compound; symmetry; case; method; remark; result
WZn3N4; I-42m, no. 121; conduction electrons; r2SCAN + SOC; -; "thermoelectric power (TEP) at 600 K with doping of 1e+18 per cubic centimetre -654 μV/K; thermoelectric power (TEP) at 600 K with doping of 1e+19 per cubic centimetre -456 μV/K; thermoelectric power (TEP) at 600 K with doping of 1e+20 per cubic centimetre -264 μV/K; thermoelectric power (TEP) at 600 K with doping of 1e+21 per cubic centimetre -96 μV/K"
NbSe2Br2; C2/m, no. 12; positive charge carriers (holes); HSE06 + SOC; -; "thermoelectric power (TEP) at 600 K with doping of 1e+18 per cubic centimetre 711 μV/K; thermoelectric power (TEP) at 600 K with doping of 1e+19 per cubic centimetre 513 μV/K; thermoelectric power (TEP) at 600 K with doping of 1e+20 per cubic centimetre 316 μV/K; thermoelectric power (TEP) at 600 K with doping of 1e+21 per cubic centimetre 127 μV/K"
Ca2SrO3; P-3m1, no. 164; conduction electrons; HSE06 + SOC; -; "thermoelectric power (TEP) at 600 K with doping of 1e+18 per cubic centimetre -613 μV/K; thermoelectric power (TEP) at 600 K with doping of 1e+19 per cubic centimetre -415 μV/K; thermoelectric power (TEP) at 600 K with doping of 1e+20 per cubic centimetre -224 μV/K; thermoelectric power (TEP) at 600 K with doping of 1e+21 per cubic centimetre -73 μV/K"
In3AgSb2Te2; P-4m2, no. 115; positive charge carriers (holes); HSE06 + SOC; -; "thermoelectric power (TEP) at 600 K with doping of 1e+18 per cubic centimetre 159 μV/K; thermoelectric power (TEP) at 600 K with doping of 1e+19 per cubic centimetre 314 μV/K; thermoelectric power (TEP) at 600 K with doping of 1e+20 per cubic centimetre 148 μV/K; thermoelectric power (TEP) at 600 K with doping of 1e+21 per cubic centimetre 46 μV/K"
monoclinic yttrium niobate; -; positive charge carriers (holes); r2SCAN + SOC; -; "thermoelectric power (TEP) at 600 K with doping of 1e+18 per cubic centimetre 740 μV/K; thermoelectric power (TEP) at 600 K with doping of 1e+19 per cubic centimetre 542 μV/K; thermoelectric power (TEP) at 600 K with doping of 1e+20 per cubic centimetre 346 μV/K; thermoelectric power (TEP) at 600 K with doping of 1e+21 per cubic centimetre 172 μV/K"
niobium oxytrichloride; P-42_1m, no. 113; conduction electrons; HSE06 + SOC; The electrons are so heavy that they may hop rather than move in bands, which the calculation assumes; "thermoelectric power (TEP) at 600 K with doping of 1e+18 per cubic centimetre -866 μV/K; thermoelectric power (TEP) at 600 K with doping of 1e+19 per cubic centimetre -668 μV/K; thermoelectric power (TEP) at 600 K with doping of 1e+20 per cubic centimetre -470 μV/K; thermoelectric power (TEP) at 600 K with doping of 1e+21 per cubic centimetre -276 μV/K"
HgAs2O6; P-31m; holes; r2SCAN + SOC; -; "thermoelectric power (TEP) at 600 K with doping of 1e+18 per cubic centimetre 802 μV/K; thermoelectric power (TEP) at 600 K with doping of 1e+19 per cubic centimetre 604 μV/K; thermoelectric power (TEP) at 600 K with doping of 1e+20 per cubic centimetre 405 μV/K; thermoelectric power (TEP) at 600 K with doping of 1e+21 per cubic centimetre 206 μV/K"
orthorhombic NiTiSi; -; conduction electrons; r2SCAN + SOC; The undoped crystal's own electrons and holes change the coefficient by 10 μV/K or more up to 10²⁰ per cm³ at 300 K, up to 10²¹ at 600 K and up to 10²¹ at 900 K, and the second set's often at heavier doping and lower temperature too. Those values hang on the overlap, and on giving electrons and holes the same relaxation time. HSE06 gives these bands no gap; "thermoelectric power (TEP) at 600 K with doping of 1e+18 per cubic centimetre -30 μV/K; thermoelectric power (TEP) at 600 K with doping of 1e+19 per cubic centimetre -30 μV/K; thermoelectric power (TEP) at 600 K with doping of 1e+20 per cubic centimetre -36 μV/K; thermoelectric power (TEP) at 600 K with doping of 1e+21 per cubic centimetre -71 μV/K"
BaSn3Te4; Cmmm; holes; r2SCAN + SOC; The undoped crystal's own electrons and holes change the coefficient by 10 μV/K or more up to 10¹⁸ per cm³ at 600 K and up to 10¹⁹ at 900 K, and the second set's often at heavier doping and lower temperature too. Those values, of which some even have their sign reversed, hang on the gap, and on giving electrons and holes the same relaxation time. r2SCAN usually makes a gap too narrow. HSE06 gives these bands a gap of 0.41 eV; "thermoelectric power (TEP) at 600 K with doping of 1e+18 per cubic centimetre 292 μV/K; thermoelectric power (TEP) at 600 K with doping of 1e+19 per cubic centimetre 245 μV/K; thermoelectric power (TEP) at 600 K with doping of 1e+20 per cubic centimetre 180 μV/K; thermoelectric power (TEP) at 600 K with doping of 1e+21 per cubic centimetre 88 μV/K"
GaCuTeSe; R3m, no. 160; conduction electrons; r2SCAN + SOC; The undoped crystal's own electrons and holes change the coefficient by 10 μV/K or more up to 10²¹ per cm³ at 300 K, up to 10²¹ at 600 K and up to 10²¹ at 900 K, and the second set's often at heavier doping and lower temperature too. Those values hang on the overlap, and on giving electrons and holes the same relaxation time. r2SCAN can close a real gap. HSE06 gives these bands no gap; "thermoelectric power (TEP) at 600 K with doping of 1e+18 per cubic centimetre -59 μV/K; thermoelectric power (TEP) at 600 K with doping of 1e+19 per cubic centimetre -60 μV/K; thermoelectric power (TEP) at 600 K with doping of 1e+20 per cubic centimetre -64 μV/K; thermoelectric power (TEP) at 600 K with doping of 1e+21 per cubic centimetre -67 μV/K"
AgCuZnGeTe4; I-4; holes; r2SCAN + SOC; The undoped crystal's own electrons and holes change the coefficient by 10 μV/K or more up to 10²⁰ per cm³ at 300 K, up to 10²⁰ at 600 K and up to 10²⁰ at 900 K, and the second set's often at heavier doping and lower temperature too. Those values, of which some even have their sign reversed, hang on the overlap, and on giving electrons and holes the same relaxation time. r2SCAN can close a real gap. HSE06 gives these bands a gap of 0.19 eV; "thermoelectric power (TEP) at 600 K with doping of 1e+18 per cubic centimetre -11 μV/K; thermoelectric power (TEP) at 600 K with doping of 1e+19 per cubic centimetre -8 μV/K; thermoelectric power (TEP) at 600 K with doping of 1e+20 per cubic centimetre 27 μV/K; thermoelectric power (TEP) at 600 K with doping of 1e+21 per cubic centimetre 69 μV/K"
Bi2WO10Te2; C2/c, no. 15; conduction electrons; HSE06 + SOC; -; "thermoelectric power (TEP) at 600 K with doping of 1e+18 per cubic centimetre -655 μV/K; thermoelectric power (TEP) at 600 K with doping of 1e+19 per cubic centimetre -457 μV/K; thermoelectric power (TEP) at 600 K with doping of 1e+20 per cubic centimetre -260 μV/K; thermoelectric power (TEP) at 600 K with doping of 1e+21 per cubic centimetre -70 μV/K"
CaSnN2; R-3m; electrons; r2SCAN + SOC; -; "thermoelectric power (TEP) at 600 K with doping of 1e+18 per cubic centimetre -381 μV/K; thermoelectric power (TEP) at 600 K with doping of 1e+19 per cubic centimetre -193 μV/K; thermoelectric power (TEP) at 600 K with doping of 1e+20 per cubic centimetre -62 μV/K"
RbSb4F13; I4/m; electrons; r2SCAN + SOC; -; "thermoelectric power (TEP) at 600 K with doping of 1e+18 per cubic centimetre -706 μV/K; thermoelectric power (TEP) at 600 K with doping of 1e+19 per cubic centimetre -508 μV/K; thermoelectric power (TEP) at 600 K with doping of 1e+20 per cubic centimetre -311 μV/K; thermoelectric power (TEP) at 600 K with doping of 1e+21 per cubic centimetre -123 μV/K"
ZrAg2TeO6; R-3, no. 148; positive charge carriers (holes); HSE06 + SOC; -; "thermoelectric power (TEP) at 600 K with doping of 1e+18 per cubic centimetre 826 μV/K; thermoelectric power (TEP) at 600 K with doping of 1e+19 per cubic centimetre 628 μV/K; thermoelectric power (TEP) at 600 K with doping of 1e+20 per cubic centimetre 430 μV/K; thermoelectric power (TEP) at 600 K with doping of 1e+21 per cubic centimetre 236 μV/K"
defect chalcopyrite mercury gallium telluride; I-4, no. 82; conduction electrons; HSE06 + SOC; -; "thermoelectric power (TEP) at 600 K with doping of 1e+18 per cubic centimetre -490 μV/K; thermoelectric power (TEP) at 600 K with doping of 1e+19 per cubic centimetre -298 μV/K; thermoelectric power (TEP) at 600 K with doping of 1e+20 per cubic centimetre -136 μV/K; thermoelectric power (TEP) at 600 K with doping of 1e+21 per cubic centimetre -49 μV/K"